PBEsol run on ThCr2Si2-type BaCu2S2, +1% [100] uniaxial strain finished: lowest q = 0 optical phonon frequency ν_opt (minus sign if imaginary) = 75.68 1/cm
PBEsol run on In2GaN3 (space group P-3m1) finished: lowest q = 0 optical phonon frequency ν_opt (minus sign if imaginary) = 105.5 1/cm
PET-MAD-S 1.6 (machine-learned potential) run on TaSiB2 (space group R-3m), on the lattice of TaSiC2 finished: lowest q = 0 optical phonon frequency ν_opt (minus sign if imaginary) = 207.3 1/cm
PET-OMAD-S (machine-learned potential) run on B3N2P (space group Imm2) finished: lowest q = 0 optical phonon frequency ν_opt (minus sign if imaginary) = 369.2 1/cm
PBE+SOC run on NaCsTe (space group P4/nmm, No. 129) finished: lowest q = 0 optical phonon frequency ν_opt (minus sign if imaginary) = -76.92 1/cm
PBEsol run on LiPd (space group P-6m2, No. 187) finished: lowest q = 0 optical phonon frequency ν_opt (minus sign if imaginary) = 191.3 1/cm, phonon contribution to the basal-plane electrical resistivity at 300 K = 2.756 micro-ohm cm, phonon contribution to the c-axis resistivity at 300 K = 9.647 micro-ohm cm, electron-phonon coupling constant λ = 0.144, electronic mean free path ℓ at 300 K = 32.19 nm
PBEsol run on rock-salt LiCl (space group Fm-3m), +1.2% biaxial strain in the (001) plane finished: lowest q = 0 optical phonon frequency ν_opt (minus sign if imaginary) = 181.8 1/cm
PBEsol run on ZrTaSi2 (space group P4/mmm, No. 123) finished: lowest q = 0 optical phonon frequency ν_opt (minus sign if imaginary) = 84.75 1/cm, phonon contribution to the basal-plane electrical resistivity at 300 K = 46.50 micro-ohm cm, phonon contribution to the c-axis resistivity at 300 K = 42.27 micro-ohm cm, electron-phonon coupling constant λ = 0.720, electronic mean free path ℓ at 300 K = 3.209 nm
PET-MAD-S 1.6 (machine-learned potential) run on AuPdIn (space group F-43m, No. 216) finished: lowest q = 0 optical phonon frequency ν_opt (minus sign if imaginary) = 110.2 1/cm
LDA run on NiAs-type MgS (space group P63/mmc) finished: lowest q = 0 optical phonon frequency ν_opt (minus sign if imaginary) = 179.1 1/cm
PET-OMat-S (machine-learned potential) run on ZrW2 (space group Fd-3m) finished: lowest q = 0 optical phonon frequency ν_opt (minus sign if imaginary) = 134.5 1/cm
PBEsol run on hcp Mg (space group P63/mmc), +1.5% biaxial strain in the (0001) plane, other dimensions held finished: lowest q = 0 optical phonon frequency ν_opt (minus sign if imaginary) = 127.1 1/cm, phonon contribution to the basal-plane electrical resistivity at 300 K = 4.284 micro-ohm cm, phonon contribution to the c-axis resistivity at 300 K = 3.819 micro-ohm cm, electron-phonon coupling constant λ = 0.263, electronic mean free path ℓ at 300 K = 24.34 nm [measured: unstrained Mg (P63/mmc): resistivity = 3.94 μΩ cm (single crystal, along c, 300 K), electron–phonon coupling constant = 0.28 (point-contact (transport-like) lambda, free-electron model, point-contact spectroscopy); unstrained Mg (hcp, P63/mmc): resistivity = 4.5 μΩ cm (in the basal plane, 293 K)]
PBEsol run on perovskite KZnF3, at 3 GPa finished: lowest q = 0 optical phonon frequency ν_opt (minus sign if imaginary) = 131.9 1/cm
EAM (force field) run on D022 TaAl3 (space group I4/mmm, No. 139), biaxially strained by -3.6% in the (110) plane, cell otherwise fixed finished: lowest q = 0 optical phonon frequency ν_opt (minus sign if imaginary) = 120.6 1/cm
r2SCAN run on PdCuSnSb (space group P3m1, No. 156) finished: lowest q = 0 optical phonon frequency ν_opt (minus sign if imaginary) = 103.1 1/cm
SCAN run on BeZnS2 (space group P-4m2) finished: lowest q = 0 optical phonon frequency ν_opt (minus sign if imaginary) = 149.1 1/cm